At the r2SCAN+rVV10 level, Ba3MnThS6 (R-3c) shows an absolute value of the nuclear quadrupole coupling constant of manganese of 4.86 MHz, a position of the highest-frequency peak in the manganese NQR spectrum of 1.46 MHz, an electric field gradient (EFG) V_zz at thorium nuclei of -47.9 ×10²¹ V/m², a thorium electric field gradient (EFG) asymmetry parameter of 0.00, an absolute value of the nuclear quadrupole coupling constant of thorium of 3599 MHz and a position of the highest-frequency peak in the thorium NQR spectrum of 1080 MHz.
At the r2SCAN level, LaRhCuZn (R3m) shows an absolute value of the nuclear quadrupole coupling constant of zinc of 24.2 MHz and a position of the highest-frequency peak in the zinc NQR spectrum of 7.27 MHz.
According to r2SCAN, Ta2V3Ga (R-3m) has an absolute value of the nuclear quadrupole coupling constant of vanadium of 3.88 MHz, a position of the highest-frequency peak in the vanadium NQR spectrum of 0.814 MHz, an electric field gradient (EFG) V_zz at gallium nuclei of -5.30 ×10²¹ V/m², a gallium electric field gradient (EFG) asymmetry parameter of 0.00, an absolute value of the nuclear quadrupole coupling constant of gallium of 21.9 MHz and a position of the highest-frequency peak in the gallium NQR spectrum of 11.0 MHz.
At the r2SCAN level, KTbMo2O8 (Pbcn) shows an absolute value of the nuclear quadrupole coupling constant of molybdenum of 4.61 MHz and a position of the highest-frequency peak in the molybdenum NQR spectrum of 1.34 MHz.
According to r2SCAN+U, CuCrTaO6 (P42nm) has an absolute value of the nuclear quadrupole coupling constant of chromium of 25.6 MHz, a position of the highest-frequency peak in the chromium NQR spectrum of 13.4 MHz, an electric field gradient (EFG) V_zz at tantalum nuclei of 14.2 ×10²¹ V/m², a tantalum electric field gradient (EFG) asymmetry parameter of 0.15, an absolute value of the nuclear quadrupole coupling constant of tantalum of 1087 MHz and a position of the highest-frequency peak in the tantalum NQR spectrum of 232 MHz.
At the r2SCAN level, FrLiZnS2 (I-4m2) shows an absolute value of the nuclear quadrupole coupling constant of sulfur of 12.9 MHz and a position of the highest-frequency peak in the sulfur NQR spectrum of 7.11 MHz.
According to r2SCAN, CaRuSn (P4/nmm) has an absolute value of the nuclear quadrupole coupling constant of ruthenium of 63.5 MHz, a position of the highest-frequency peak in the ruthenium NQR spectrum of 19.0 MHz, an electric field gradient (EFG) V_zz at tin nuclei of 1.12 ×10²¹ V/m² and a tin electric field gradient (EFG) asymmetry parameter of 0.00.
According to r2SCAN, HfPdGa2 (Cmcm) has an absolute value of the nuclear quadrupole coupling constant of palladium of 73.6 MHz, a position of the highest-frequency peak in the palladium NQR spectrum of 21.8 MHz, an electric field gradient (EFG) V_zz at gallium nuclei of 3.49 ×10²¹ V/m², a gallium electric field gradient (EFG) asymmetry parameter of 0.39, an absolute value of the nuclear quadrupole coupling constant of gallium of 14.4 MHz and a position of the highest-frequency peak in the gallium NQR spectrum of 7.39 MHz.
According to r2SCAN+rVV10, C14H17ClN2OS2 (P-1) has an absolute value of the nuclear quadrupole coupling constant of chlorine of 68.3 MHz and a position of the highest-frequency peak in the chlorine NQR spectrum of 34.2 MHz.
At the r2SCAN level, K2ZrGe2O6 (C2/m) shows an absolute value of the nuclear quadrupole coupling constant of zirconium of 8.67 MHz, a position of the highest-frequency peak in the zirconium NQR spectrum of 2.42 MHz, an electric field gradient (EFG) V_zz at germanium nuclei of -3.55 ×10²¹ V/m², a germanium electric field gradient (EFG) asymmetry parameter of 0.05, an absolute value of the nuclear quadrupole coupling constant of germanium of 16.8 MHz and a position of the highest-frequency peak in the germanium NQR spectrum of 2.81 MHz.
At the r2SCAN+rVV10 level, RbK2AgO (P4/mmm) shows an absolute value of the nuclear quadrupole coupling constant of oxygen of 0.444 MHz and a position of the highest-frequency peak in the oxygen NQR spectrum of 0.133 MHz.
According to r2SCAN, ScPdAs (P63mc) has an absolute value of the nuclear quadrupole coupling constant of arsenic of 42.0 MHz and a position of the highest-frequency peak in the arsenic NQR spectrum of 21.0 MHz.
At the r2SCAN level, BaCaRhIn2 (P4/mmm) shows an absolute value of the nuclear quadrupole coupling constant of indium of 491 MHz and a position of the highest-frequency peak in the indium NQR spectrum of 77.8 MHz.
At the r2SCAN+U level, Na2LaCeTi4O12 (C2) shows an absolute value of the nuclear quadrupole coupling constant of lanthanum of 40.3 MHz and a position of the highest-frequency peak in the lanthanum NQR spectrum of 8.63 MHz.
According to r2SCAN, Nb4VGa3 (I4/mcm) has an absolute value of the nuclear quadrupole coupling constant of vanadium of 3.57 MHz and a position of the highest-frequency peak in the vanadium NQR spectrum of 0.764 MHz.
According to r2SCAN, BaPr2ZnS5 (I4/mcm) has an absolute value of the nuclear quadrupole coupling constant of zinc of 8.59 MHz and a position of the highest-frequency peak in the zinc NQR spectrum of 2.58 MHz.